DFT results

DFT (r2SCAN) gives PdBaS2 (Cmcm) a unit-cell volume of 413.2 Å³ and a number of formula units Z of 4.
DFT (r2SCAN) predicts that ZnPb3S3Te (Pm) has a conventional cell volume of 258.2 Å³ and a number of formula units Z of 1.
DFT (r2SCAN) gives TaTiCN (P4/mmm) a volume of the conventional unit cell (4 atoms) of 41.38 Å³.
DFT-PBEsol predicts that Al4PAs3 (R3m) has a cell volume V (hexagonal axes, 24 atoms) of 534.7 Å³.
DFT-PBE predicts that GaCa (Cmcm) has a volume of the unit cell of 206.4 Å³ and a number of formula units Z of 4.
hybrid DFT (HSE06) predicts that Si2Te3 (P-3) has a volume of the unit cell (40 atoms) of 1639 Å³.
MACE-MPA-0 (machine-learned potential) gives C15 Fe2Hf (Fd-3m) a unit cell volume of 343.9 Å³, a number of atoms in the cell of 24 and a volume per atom of 14.33 Å³.
DFT (r2SCAN) gives Sn5Nb3Sr (P6/mmm) a conventional cell volume of 224.1 Å³, a number of atoms in the cell of 9 and a volume per atom of 24.90 Å³.
DFT (r2SCAN) predicts that Sc6SnS3 (P21/m) has a unit cell volume (20 atoms) of 410.2 Å³ and a volume per atom of 20.51 Å³.
DFT (r2SCAN) gives LaAgMgSe3 (Pc) a unit cell volume of 1827 Å³, a number of formula units Z of 12 and a volume per atom of 25.38 Å³.
MACE-MPA-0 (machine-learned potential) predicts that Al3RuTa2 (P63/mmc) has a volume of the unit cell of 186.5 Å³, a number of atoms in the cell of 12 and a volume per atom of 15.54 Å³.
DFT (r2SCAN) gives Ge2Sb2Se2Te3 (Cm) a unit-cell volume of 534.6 Å³ and a number of formula units Z of 2.
DFT (r2SCAN) predicts that Ni2GdAs2 (I4/mmm) has a volume of the unit cell (10 atoms) of 160.7 Å³.
PET-OMAD-S (machine-learned potential) predicts that SnPdAu (P4/nmm) has a cell volume of 110.9 Å³ and a number of formula units Z of 2.
DFT (r2SCAN) predicts that LaSm2Th4N7 (P63/mmc) has a cell volume V of 481.9 Å³, a number of formula units Z of 2 and a volume per atom of 17.21 Å³.
DFT (r2SCAN) predicts that Sc5SiSeS3 (Cm) has a volume of the conventional unit cell of 376.8 Å³ and a number of atoms in the cell of 20.
MACE-MPA-0 (machine-learned potential) gives HfZr5O6 (P-62m) (remark: doubtful: it relaxed to a cell whose proportions differ from the given one's by over 8%) a volume of the unit cell of 158.0 Å³ and a number of formula units Z of 1.
DFT (r2SCAN) gives RhRu4FeSc2B2 (P4/mbm) a conventional cell volume of 258.8 Å³, a number of atoms in the cell of 20 and a volume per atom of 12.94 Å³.
DFT (r2SCAN) predicts that GaAl3O6 (I41/amd) has a volume of the unit cell of 744.8 Å³, a number of atoms in the cell of 80 and a volume per atom of 9.310 Å³.
DFT (r2SCAN) predicts that Nd4Ba3O9 (Cc) has a cell volume V of 1086 Å³ and a number of atoms in the cell of 64.
hybrid DFT (HSE06) predicts that δ-MoC has a unit cell volume (8 atoms) of 81.04 Å³.
DFT (r2SCAN) predicts that Co4B3 (Pnma) has a cell volume of 227.1 Å³ and a number of formula units Z of 4.
r2SCAN+U predicts that MoVO5 (C2/m) has a cell volume of 368.8 Å³ and a number of atoms in the cell of 28.
DFT (r2SCAN) predicts that Ga2InPAs2 (I-4m2) has a unit cell volume of 283.9 Å³, a number of formula units Z of 2 and a volume per atom of 23.66 Å³.